First-principles data

Ba2CaF6 (Immm), Nd_Ca center, in the growth environment that most promotes this defect by r2SCAN with HSE06 band edges (remark: further charges may be stable) -> defect formation energy with EF halfway between the VBM and CBM -2.83 eV
Rb4MgU3O12 (Im-3m) by r2SCAN -> ΔE_hull 32 meV per atom, cohesive energy (E_coh) 5.71 eV per atom, calculated density 6.74 g/cm^3, formation energy with SOC -2.981 eV per atom
Sr3CdO (P4/mmm), (112) slab by r2SCAN+rVV10 -> electron work function 2.54 eV
half-Heusler MgPtSb by r2SCAN (remark: metallic, and in good metals electrons carry most of the heat) -> κel at 300 K from the Wiedemann–Franz relation 63 W/m·K, Pugh's ratio B/G 2.76, longitudinal sound velocity vL 4.14 km s⁻¹, transverse speed of sound 2.05 km s⁻¹, mean sound velocity vm 2.30 km s⁻¹, θD 249 K, minimum phonon thermal conductivity 0.61 W/m·K